ReIrGa5Si [C2/m] by DFT-r2SCAN => conventional cell volume 565.8 Å³, number of atoms in the cell 32
HfTa [I41/amd] by MACE-MPA-0 (machine-learned potential) (remark: doubtful: it relaxed to a cell whose proportions differ from the given one's by over 8%) => cell volume V 322.5 Å³, number of atoms in the cell 16, volume per atom 20.15 Å³
Li3CuO3 [P42/mnm] by LDA+U => volume of the unit cell (28 atoms) 259.2 Å³, volume per atom 9.256 Å³
Ag3Te2 [Ibam] by DFT-r2SCAN => cell volume (Z = 4) 481.8 Å³, volume per atom 24.09 Å³
Ti2V3Fe [R-3m] by DFT-r2SCAN => conventional cell volume (hexagonal axes) 252.3 Å³, number of formula units Z 3, volume per atom 14.02 Å³
NaAs2F7 [C2] by DFT-r2SCAN => unit cell volume (20 atoms) 310.6 Å³, volume per atom 15.53 Å³
AgSbF6 [R-3] by HISS => unit cell volume (hexagonal axes) 471.3 Å³, number of atoms in the cell 24, volume per atom 19.64 Å³
VCo3 [Pm-3m] by DFT-HSE06 => volume of the conventional unit cell (4 atoms) 41.35 Å³
Mg4Pt3AuGa2 [C2] by HSE12s => cell volume V 355.8 Å³, number of formula units Z 2, volume per atom 17.79 Å³
HfTi2C3 [P-3m1] by WC => unit cell volume (6 atoms) 64.63 Å³
LiCrO2 [P63mc] by r²SCAN+rVV10 => unit-cell volume (Z = 2) 69.36 Å³
Sc2AsSe [R-3m] by DFT-r2SCAN => volume of the unit cell (hexagonal axes, 12 atoms) 246.1 Å³